compound; space group; system; functional; remark; result
NaNb3O8; Pmmn; -; DFT-r2SCAN; -; "hole Frohlich coupling 5.74; mean longitudinal polar phonon 74 meV"
CaPdIn2; Cmcm; dilute S impurity; DFT-r2SCAN; "it replaces In; with a chemical potential of -0.55 eV for the replaced atom"; heat of solution from its element -1.03 eV
La2CF2; P-3m1; -; DFT-r2SCAN; -; "field gradient Vzz (La) 2.07 ×10²¹ V/m²; field gradient's asymmetry (La) 0.00; quadrupole coupling size (La) 10.3 MHz; highest NQR line (La) 2.21 MHz; field gradient Vzz (C) -0.036 ×10²¹ V/m²; field gradient's asymmetry (C) 0.00"
t-HfO2(100) with a tetragonal Hf3Ge(100) overlayer; -; -; r2SCAN+rVV10; this method failed a lab check: work of separation; work of separation 2.41 J/m²
C4H12Br2CuN20; P4nc; cell parameters taken from C4H12Cl2CuN20; r2SCAN+D3(BJ); -; "shear modulus (Hill average) 11.51 GPa; Young's modulus (Hill average) 30.54 GPa; elastic constant C11 43.24 GPa; elastic constant C12 31.54 GPa; elastic constant C13 18.61 GPa; elastic constant C33 42.26 GPa"
Sr2Pt2Al; Fdd2; -; DFT-r2SCAN; -; "absorption of a small sphere in water (400 to 700 nm) 28 μm²/μm³; absorption of a small sphere in water (700 to 1350 nm) 5.5 μm²/μm³"
Ta3W2Fe; P4/mmm; -; DFT-r2SCAN; -; sizes of spin moments (with spin-orbit coupling, Fe) 1.75 μB
YGaCl4; C2/c; -; r2SCAN+rVV10 shifted to the HSE06 gap; -; "onset of direct absorption at 1 per μm 4.58 eV; calculated onset above band gap 0.21 eV; onset of direct absorption at 10 per μm 4.64 eV; direct absorption at 589 nm 0.00 per μm; efficiency of an ideal solar cell 0.5 μm thick by direct absorption 0.0 %"
Ba3Ir2NbO9; P6_3/mmc; -; DFT-r2SCAN; -; "mean Bader charge (Ba) 1.61 e; mean Bader charge (Ir) 1.57 e; mean Bader charge (Nb) 2.77 e; mean Bader charge (O) -1.20 e"
Hf3In4; P4/mbm; -; DFT-r2SCAN; -; "plasma frequency 2.18 eV; rms Fermi velocity 2.36 ×10⁵ m/s; resistivity times mean free path 27.7 ×10⁻¹⁶ Ω m²; lowest plasma frequency 2.01 eV; highest plasma frequency 2.47 eV; resistivity times mean free path along best axis 24.1 ×10⁻¹⁶ Ω m²"
La2AuP2O; C2/m; electrons; HSE06 with spin–orbit coupling; -; "Seebeck coefficient at 300 K (doping 1e+18 per cm³) -340 μV/K; Seebeck coefficient at 300 K (doping 1e+19 per cm³) -268 μV/K; Seebeck coefficient at 300 K (doping 1e+20 per cm³) -119 μV/K; Seebeck coefficient at 300 K (doping 1e+21 per cm³) -30 μV/K"
SnPt3S8; C2/m; -; rev-vdW-DF2; -; hole mass (harmonic mean over directions) 0.722 m_e
YThB5; P2_1/c; -; DFT-r2SCAN; -; energy of formation -0.62 eV per atom
CrW3O12; P1; -; DFT-r2SCAN; -; "shear modulus 41.0 GPa; Young's modulus 93.9 GPa; Poisson ratio 0.15; density 6.45 g/cm³; hydrostatic bulk modulus 36.6 GPa; universal anisotropy index 1.5"
Li9Al4Sn5; P-3m1; (10-11) surface, ending in half a plane of Sn over Li and Li; DFT-r2SCAN; -; work function 3.76 eV
HfMoSn2S8; C2/m; -; PET-OMAD-S (machine-learned potential); -; "shear modulus (Hill average) 21.49 GPa; Young's modulus (Hill average) 52.96 GPa; Poisson's ratio (Hill average) 0.233; longitudinal speed of sound in a polycrystal 3.596 km/s; transverse speed of sound in a polycrystal 2.123 km/s; elastic Debye temperature 248.8 K"
CaWF5; C2/c; (11-2) facet, top layer 2 F, then F; r2SCAN+U; -; "filled surface states above valence top 0.65 eV; empty surface states below conduction bottom 0.72 eV; tensile surface stress averaged over directions 1.1 N/m"
Ag6Zn6In; P6/mmm; -; DFT-r2SCAN; -; "field gradient Vzz (Zn) -3.51 ×10²¹ V/m²; field gradient's asymmetry (Zn) 0.14; quadrupole coupling size (Zn) 10.4 MHz; highest NQR line (Zn) 3.10 MHz; field gradient Vzz (In) 13.3 ×10²¹ V/m²; field gradient's asymmetry (In) 0.00"
Ti4IrS8; C2/m; -; DFT-r2SCAN; -; "elastic constant (C11) 144 GPa; elastic constant (C12) 52.8 GPa; elastic constant (C13) 46.9 GPa; elastic constant (C22) 165 GPa; elastic constant (C23) 46.3 GPa; elastic constant (C33) 167 GPa"
YSnRuO6; Pna21; -; DFT-r2SCAN; -; volume 12.0 Å³ per atom
Sc6ZnGa5; Cmmm; -; DFT-r2SCAN; -; volume 18.6 Å³ per atom
F-43m LuNiSb(110) on F-43m HfPdSn(110); -; -; r2SCAN+rVV10; -; "work of separation 3.78 J/m²; shortest distance across 2.56 Å; interface dipole -0.63 eV"
Ti2ZnAl; P4/mmm; -; DFT-HSE06; -; lowest optical phonon at the zone centre (negative if imaginary) 154.7 cm⁻¹
Au2(Se2O5)(SeO3)2; C2/c; -; DFT-r2SCAN; -; "shear modulus 11.0 GPa; Young's modulus 29.1 GPa; Poisson ratio 0.32; density 5.65 g/cm³; hydrostatic bulk modulus 22.4 GPa; universal anisotropy index 4.8"